Calculated properties

Ag2MgGeS4 (I-42m); GLLB-SC; band gap calculated with the GLLB-SC functional: 2.18 eV